According to DFT (r2SCAN), ZnB2C8N8 (zinc tetracyanoborate) (space group P-3m1) has a bandgap (r2SCAN, SOC not included) of 5.88 eV.
According to DFT (PBEsol), Al6W2Mo (space group C222) has a near-Fermi-level density of states (DOS, window half-width ≈ 0.2 eV) of 0.712 states/eV per atom.
At the r2SCAN+rVV10 level, EuCeP2 (space group R-3m) shows a colour parameter L* of 70, a color coordinate a* of 1, a b* of 6 and a CIE 1976 a,b chroma of 6.
At the r2SCAN+rVV10 level, GaMg2AgTe4 (space group I-42m) shows a modulus of rigidity (G) of 14.5 GPa, a modulus of elasticity in tension of 39.1 GPa, a ν of 0.35, a ρ_calc of 4.81 g/cm3, an inverse volume compressibility of 43.0 GPa and a universal elastic anisotropy index of 0.86.